Zn2AuHf2 (space group P4/mbm) | DFT (r2SCAN) | states at the Fermi level: 0.47 per eV per atom
Y5MgIn6 (space group Immm) | DFT (r2SCAN) | mean Bader charge (Y): 1.38 e | mean Bader charge (Mg): 1.30 e | mean Bader charge (In): -1.37 e
GaSr2BaO4F (space group I4/mcm), vanadium incorporated on the Ga sublattice | DD-RSH-CAM | transition level above valence band (+2/+1): 2.80 eV | transition level below conduction band (+2/+1): 4.63 eV | transition level above valence band (+1/0): 4.09 eV | transition level below conduction band (+1/0): 3.34 eV | transition level above valence band (0/-1): 6.17 eV
In4GeS4 (space group Pa-3), P incorporated on the S sublattice (P_S) | r2SCAN, against HSE06's band edges | defect's donor level, below the conduction-band bottom: 0.89 eV | defect's deepest level, from the nearer band edge: 0.89 eV | dopant acceptor level above the valence-band top: 1.34 eV
Zn2SrBaO2Se2 (space group P3m1), La incorporated on the Sr sublattice (La_Sr), in the growth that favours it most | r2SCAN with HSE06 band edges | formation energy with Fermi level at valence band top (charge +1): -2.11 eV | formation energy with Fermi level at valence band top (charge 0): 1.00 eV
TaAgTeO6 (space group P-31c), at 300 K | DFT (r2SCAN) | lattice thermal conductivity within one 100 nm grain (a): 2.6 W/(m K) | lattice thermal conductivity within one 100 nm grain (b): 2.6 W/(m K) | lattice thermal conductivity within one 100 nm grain (c): 0.67 W/(m K)
BiSnIn (space group Cm) | DFT (PBEsol) | lattice constant a: 5.136 Å | lattice constant b: 5.086 Å | lattice constant c: 6.817 Å | density: 8.896 g/cm³ | mean distance to the nearest neighbour: 3.267 Å | mean distance from Sn to its 12 nearest neighbours: 3.396 Å
Co4LaGe4 (space group I4/m) | r2SCAN+SOC | orbital moments (spins along c, Co): 0.038 μB | orbital moments (spins along a, Co): 0.035 μB